r2SCAN predicts that Ba3Ir4Ge4 (space group I-43m) has a Ba 5p electron count per atom (filled states) of 5.9, a barycentre of the filled part of the Ba 5p band referenced to the Fermi energy of -13.34 eV, an Ir 5d electron count per atom (filled states) of 8.2, a barycentre of the filled part of the Ir 5d band referenced to the Fermi energy of -2.70 eV, a Ge 4s electron count per atom (filled states) of 1.6 and a barycentre of the filled part of the Ge 4s band referenced to the Fermi energy of -8.76 eV.

r2SCAN gives BiAlAsO6 (space group P-31c) a Bi 6s electron count per atom (filled states) of 1.6, a barycentre of the filled part of the Bi 6s band referenced to the Fermi energy of -8.78 eV, a Bi 6p electron count per atom (filled states) of 1.2, a barycentre of the filled part of the Bi 6p band referenced to the Fermi energy of -4.90 eV, an Al 3p electron count per atom (filled states) of 0.6 and a barycentre of the filled part of the Al 3p band referenced to the Fermi energy of -4.60 eV.

r2SCAN gives Pd6CuZn2 (space group Fmmm) a Pd 4d electron count per atom (filled states) of 9.5, a barycentre of the filled part of the Pd 4d band referenced to the Fermi energy of -2.48 eV, a Cu 3d electron count per atom (filled states) of 9.8, a barycentre of the filled part of the Cu 3d band referenced to the Fermi energy of -2.15 eV, a Zn 3d electron count per atom (filled states) of 10 and a barycentre of the filled part of the Zn 3d band referenced to the Fermi energy of -6.99 eV.

r2SCAN gives ScRh6As4 (space group P-6m2) an As 4p electron count per atom (filled states) of 3.4 and a barycentre of the filled part of the As 4p band referenced to the Fermi energy of -5.19 eV.

r2SCAN+rVV10 predicts that C13H14FNO7S (space group P21) has a C 2p electron count per atom (filled states) of 2.7, an occupied C 2p band centre relative to the VBM of -4.82 eV, a H 1s electron count per atom (filled states) of 0.5, an occupied H 1s band centre relative to the VBM of -6.53 eV, an O 2p electron count per atom (filled states) of 4.8 and an occupied O 2p band centre relative to the VBM of -3.83 eV.

r2SCAN predicts that Ni6GaGe (space group P4/mmm) has a Ni 3d electron count per atom (filled states) of 8.8, a barycentre of the filled part of the Ni 3d band referenced to the Fermi energy of -2.03 eV, a Ga 4s electron count per atom (filled states) of 1.3, a barycentre of the filled part of the Ga 4s band referenced to the Fermi energy of -7.43 eV, a Ga 4p electron count per atom (filled states) of 2.5 and a barycentre of the filled part of the Ga 4p band referenced to the Fermi energy of -4.37 eV.

r2SCAN gives NaIn(BF4)2 (space group P-3) an In 5s electron count per atom (filled states) of 1.9, an occupied In 5s band centre relative to the VBM of -0.54 eV, an In 5p electron count per atom (filled states) of 0.3, an occupied In 5p band centre relative to the VBM of -4.19 eV, a B 2p electron count per atom (filled states) of 0.8 and an occupied B 2p band centre relative to the VBM of -6.47 eV.

r2SCAN predicts that Ti5AuIn4 (space group P4/mmm) has an In 5p electron count per atom (filled states) of 2.5 and a barycentre of the filled part of the In 5p band referenced to the Fermi energy of -3.18 eV.

r2SCAN gives CaIrGa4 (space group Pmma) an Ir 5d electron count per atom (filled states) of 8.1, a barycentre of the filled part of the Ir 5d band referenced to the Fermi energy of -3.27 eV, a Ga 4s electron count per atom (filled states) of 1.1, a barycentre of the filled part of the Ga 4s band referenced to the Fermi energy of -6.47 eV, a Ga 4p electron count per atom (filled states) of 2.2 and a barycentre of the filled part of the Ga 4p band referenced to the Fermi energy of -3.45 eV.

r2SCAN gives Mg3Ni2Ge3 (space group Cmcm) a Ni 3d electron count per atom (filled states) of 9.0, a barycentre of the filled part of the Ni 3d band referenced to the Fermi energy of -2.28 eV, a Ge 4s electron count per atom (filled states) of 1.6, a barycentre of the filled part of the Ge 4s band referenced to the Fermi energy of -9.02 eV, a Ge 4p electron count per atom (filled states) of 3.6 and a barycentre of the filled part of the Ge 4p band referenced to the Fermi energy of -3.45 eV.

r2SCAN gives Zn3Ga2Al (space group P63/mmc) an Al 3p electron count per atom (filled states) of 2.6 and a barycentre of the filled part of the Al 3p band referenced to the Fermi energy of -4.56 eV.

r2SCAN gives Cu3SF2 (space group Imm2) a Cu 3d electron count per atom (filled states) of 9.7, a barycentre of the filled part of the Cu 3d band referenced to the Fermi energy of -1.93 eV, a S 3p electron count per atom (filled states) of 4.8, a barycentre of the filled part of the S 3p band referenced to the Fermi energy of -5.27 eV, a F 2p electron count per atom (filled states) of 5.7 and a barycentre of the filled part of the F 2p band referenced to the Fermi energy of -5.57 eV.